First-principles data

Calculations on VCoP [Pnma] with GGA-PBE yield a formation enthalpy of -0.85 eV/atom.
Calculations on ScNiIn2 [Cmcm] (no spin) with r²SCAN yield a formation enthalpy of -0.45 eV/atom.
Calculations on TlScTe2 [I4/mcm] with r2SCAN+rVV10 yield a formation enthalpy of -0.91 eV/atom.
With r²SCAN, we obtain for PaZrPt4 [I4mm] a formation enthalpy of -1.15 eV/atom.
With r²SCAN, we obtain for Na2TcF6 [P-3m1] a formation enthalpy of -2.71 eV/atom.
Calculations on Th2PtCu3Sn4 [P-4m2] with GGA-PBE yield a formation enthalpy of -0.44 eV/atom.
With r²SCAN, we obtain for MoRhB [Pnma] a formation enthalpy of -0.33 eV/atom.
Calculations on LiTiTe2 [P-3m1] with GGA-PBE yield a formation enthalpy of -0.83 eV/atom.
With r²SCAN, we obtain for Li2AgIn [F-43m] a formation enthalpy of -0.31 eV/atom.
With vdW-DF-cx, we obtain for NbHSe2 [R3m] a formation enthalpy of -0.80 eV/atom.
Calculations on MgGeN2 [P3m1] with PET-MAD-S 1.6 (machine-learned potential) yield a formation enthalpy of -0.55 eV/atom.
Calculations on KCoAu3(CN)6 [C2] with r²SCAN yield a formation enthalpy of 0.15 eV/atom.
Calculations on GaVO4 [Pnc2] (no spin) with r²SCAN yield a formation enthalpy of -2.29 eV/atom.
With r2SCAN+rVV10, we obtain for FeSe2 [Pa-3] a formation enthalpy of -0.32 eV/atom. Experimentally, FeSe2 (phase not stated) has a formation enthalpy of -0.3755 eV/atom (298.15 K, derived from measured decomposition enthalpy at 857 K, decomposition calorimetry).
Calculations on CuCl [P3_121] with r²SCAN yield a formation enthalpy of -0.49 eV/atom. Measurements on CuCl (nantokite, F-43m) find a formation enthalpy of -137.2 kJ/mol (298 K).
With r2SCAN+rVV10, we obtain for Cs2AgVS4 [Fddd] a formation enthalpy of -1.16 eV/atom.
With r²SCAN, we obtain for LiIr [P6_3/mmc] a formation enthalpy of -0.26 eV/atom.
Calculations on Ti6PtCd [Pm-3] with r²SCAN yield a formation enthalpy of -0.32 eV/atom.
With r²SCAN, we obtain for PaO2Cl [P2_1/c] a formation enthalpy of -3.30 eV/atom.
Calculations on Ta2Os [Cmcm] with GGA-PBE yield a formation enthalpy of -0.28 eV/atom.
Calculations on TaNbN2 [P-3m1] with PET-MAD-S 1.6 (machine-learned potential) yield a formation enthalpy of -1.30 eV/atom.
With GGA-PBE, we obtain for SnTaSe2 [P-6m2] a formation enthalpy of -0.63 eV/atom.
With r²SCAN, we obtain for BeMoO4 [P3_121] a formation enthalpy of -2.37 eV/atom.
With GGA-PBEsol, we obtain for Sr2ScTaO6 [P4/mmm] a formation enthalpy of -3.21 eV/atom.
Calculations on CuAuS [Cmme] with HSE06+D3 yield a formation enthalpy of -0.06 eV/atom.
With r²SCAN, we obtain for W6Ni7Be16 [Fm-3m] (no spin) a formation enthalpy of -0.28 eV/atom.
Calculations on Mn4Ni2RuPd [I4/mmm] with r²SCAN yield a formation enthalpy of -0.24 eV/atom.
Calculations on Rb2MgSb4O12 [P-31m] with r2SCAN+rVV10 yield a formation enthalpy of -1.76 eV/atom.
With r²SCAN, we obtain for LaMnH3 [P4/mmm] a formation enthalpy of -0.31 eV/atom.
Calculations on Hf(SO3)2 [P2_1/c] with r²SCAN yield a formation enthalpy of -2.04 eV/atom.
Calculations on ScMgPtIn [F-43m] with GGA-PBEsol yield a formation enthalpy of -0.68 eV/atom.
With r²SCAN, we obtain for Au2GaSn [P-6m2] a formation enthalpy of -0.14 eV/atom.